Computed values

When LiCeTeSe (R3m, No. 160) is calculated with r²SCAN+rVV10, the energy above the convex hull is 26 meV per atom, the cohesive energy (E<sub>coh</sub>) is 4.49 eV atom⁻¹, the density ρ is 5.28 g/cm³ and the heat of formation with spin-orbit effects included is -1.694 eV atom⁻¹.
We ran DFT (r2SCAN) on Y<sub>2</sub>Rh<sub>5</sub>Ga<sub>2</sub>Bi (P4/mbm, No. 127) and found that its Im ε<sub>inter</sub> at ħω = 3 eV is 12 and its Im ε<sub>inter</sub> at ħω = 5 eV is 10.
When CdZn<sub>4</sub>S<sub>2</sub>Se<sub>3</sub> (Imm2, No. 44) (under biaxial strain of -2% in the (100) plane) is calculated with DFT (PBEsol), the cell volume per atom is 21.6 Å³ per atom.
When Co<sub>3</sub>Ag<sub>2</sub>Cu<sub>3</sub> (P3m1, No. 156) is calculated with hybrid DFT (HSE06), the theoretical energy band gap is 0.00 eV.
We ran hybrid DFT (HSE06) on LiAgGa<sub>2</sub>Te<sub>4</sub> (I-4, No. 82) and found that its theoretical energy band gap is 1.90 eV.
When YAg<sub>2</sub>O<sub>4</sub> (C2/c, No. 15) is calculated with r²SCAN and HSE06, the frequency ω of the strongest infrared-active mode is 528 cm-1, the band strength A of the most intense IR absorption is 879 km/mol, the ΣI_IR is 4081 km/mol and the highest infrared-active longitudinal optical mode frequency is 621 cm-1.
When HfZrCSe (P-6m2, No. 187) is calculated with DFT (PBEsol), the lowest optical phonon frequency at Γ (imaginary shown as negative) is 82.86 cm-1, the ab-plane electron-phonon resistivity at room temperature is 11.81 μΩ·cm, the ρ<sub>ph</sub>(300 K) along c is 19.78 μΩ·cm, the λ is 0.118 and the electron mean free path at room temperature is 26.00 nm.
We ran DFT-LDA on MgTaNi<sub>2</sub> (Fm-3m, No. 225) (lattice parameters set to MgTaRu<sub>2</sub> values) and found that its N(E) within ~0.2 eV of E<sub>F</sub> is 0.906 states/eV per atom, its average electron speed at the Fermi level is 3.125 10⁵ m/s and its maximum local spin moment is 0.000 Bohr magnetons.
When CaFeSbO<sub>5</sub> (C2/c, No. 15) is calculated with r²SCAN+U, the cell volume per atom is 13.1 Å³ per atom.
We ran r²SCAN+rVV10 on C<sub>13</sub>H<sub>8</sub>Br<sub>2</sub>ClNO (P-1, No. 2) and found that its N quadrupolar coupling constant C<sub>Q</sub> (absolute value) is 3.79 MHz, its highest zero-field quadrupole resonance frequency of the N nuclei is 2.85 MHz, its main component V<sub>zz</sub> of the EFG tensor at Cl is 35.2 ×10²¹ V/m², its η of the EFG at Cl is 0.07, its Cl quadrupolar coupling constant C<sub>Q</sub> (absolute value) is 69.6 MHz and its highest zero-field quadrupole resonance frequency of the Cl nuclei is 34.8 MHz.
We ran DFT (PBEsol) on Zn<sub>4</sub>Ag<sub>4</sub>Ge (I4/mmm, No. 139) and found that its N(E) within ~0.2 eV of E<sub>F</sub> is 0.270 states/eV per atom, its shear modulus (VRH average) is 21.43 GPa, its E<sub>VRH</sub> is 60.12 GPa, its C<sub>11</sub> is 143.0 GPa, its C<sub>12</sub> is 77.10 GPa and its C<sub>13</sub> is 93.05 GPa.
We ran r²SCAN-L on Pb3CdSe4 (P4/mmm) (-2% biaxial strain in the (100) plane) and found that its ΔE vs. the undeformed cell is 6.737 meV per atom and its direction-averaged in-plane stress σ<sub>ip</sub> (positive for tension) is -2.037 GPa.
We ran r²SCAN+SOC on CuPt-ordered In<sub>2</sub>AsP (R3m, No. 160) (remark: The undoped crystal's own electrons and holes change the coefficient by 10 μV/K or more up to 10¹⁸ per cm³ at 600 K and up to 10¹⁹ at 900 K, and the second set's often at heavier doping and lower temperature too. Those values, of which some even have their sign reversed, hang on the gap, and on giving electrons and holes the same relaxation time. r2SCAN usually makes a gap too narrow. HSE06 gives these bands a gap of 0.74 eV) and found that its intrinsic carrier density at room temperature is 1.9e+14 per cm³, its intrinsic carrier density at 600 K is 6.1e+16 per cm³ and its intrinsic carrier density at 900 K is 6e+17 per cm³.
When monoclinic CoGe (temp. 300 K) is calculated with DFT (r2SCAN), the frequency at which the normalised accumulated lattice thermal conductivity reaches 50% is 66 cm-1 and the frequency at which the normalised accumulated lattice thermal conductivity reaches 90% is 196 cm-1.
When melt-quenched amorphous LaAlON (25.5 at.% La, 16.3 at.% Al, 49.5 at.% O and 8.7 at.% N) is calculated with r²SCAN+rVV10 (remark: a learned potential made the glass; this method failed its lab check; its conductivities tend to be low), the diffuson thermal conductivity (Allen-Feldman) at room temperature is 0.750 W m⁻¹ K⁻¹ and the thermal diffusivity κ/(ρc) at room temperature is 0.357 mm²/s.
We ran DFT (r2SCAN) on the point defect V<sub>S</sub><sup>0</sup> in Y<sub>2</sub>CdS<sub>4</sub> thiospinel (S-rich) and found that its ΔE<sub>f</sub> is 3.86 eV.
We ran DFT (r2SCAN) on Sr2IrO4 (I41/acd) and found that its reflectance (λ = 450 nm) is 25 %, its reflectance (λ = 550 nm) is 23 %, its reflectance (λ = 633 nm) is 19 % and its reflectance (λ = 650 nm) is 18 %.
When tetragonal SrGa<sub>4</sub>(112)/hexagonal MoTe<sub>2</sub>(0001) is calculated with r²SCAN+rVV10, the smallest cross-interface atomic separation is 2.96 angstrom and the interface dipole potential is -0.341 eV.
When Ba<sub>2</sub>CdSb<sub>2</sub> (Cmc2<sub>1</sub>, No. 36) is calculated with GLLB-SC, the effective mass of electrons is 0.18 m₀.
When the point defect Cl<sub>O</sub> in alpha-Li<sub>5</sub>AlO<sub>4</sub> (8c site (0.23, 0.24, 0.75), most favorable growth conditions for this defect) is calculated with r²SCAN with HSE06 band edges, the energy of formation for net charge +1 with the electron chemical potential at the VBM is -2.25 eV.
When Sr<sub>2</sub>Ag<sub>3</sub>Sn<sub>2</sub> (C2/m, No. 12) is calculated with DFT (r2SCAN), the elastic constant C<sub>46</sub> is 1.3 GPa.
When CaAg<sub>2</sub>Au<sub>4</sub>Ga (R-3m, No. 166) is calculated with DFT (r2SCAN), the main component V<sub>zz</sub> of the EFG tensor at Ca is 0.33 ×10²¹ V/m², the η of the EFG at Ca is 0.00, the Ca quadrupolar coupling constant C<sub>Q</sub> (absolute value) is 0.321 MHz, the highest zero-field quadrupole resonance frequency of the Ca nuclei is 0.069 MHz, the main component V<sub>zz</sub> of the EFG tensor at Ag is 0.46 ×10²¹ V/m² and the η of the EFG at Ag is 0.00.
When pyrochlore Tm<sub>2</sub>Mn<sub>2</sub>O<sub>7</sub> (temp. 300 K) is calculated with r²SCAN+U, the upper cut-off frequency enclosing 50% of the integrated spectral thermal conductivity κ(ω) for 100 nm grains is 86 cm-1 and the upper cut-off frequency enclosing 90% of the integrated spectral thermal conductivity κ(ω) for 100 nm grains is 361 cm-1.
When Zn<sub>2</sub>NBr (Pnma, No. 62) is calculated with DFT (r2SCAN), the hole effective mass along the a axis is 0.72 m₀, the effective hole mass along the crystallographic c axis is 1.3 m₀ and the hole mass along the b-axis is 30 m₀.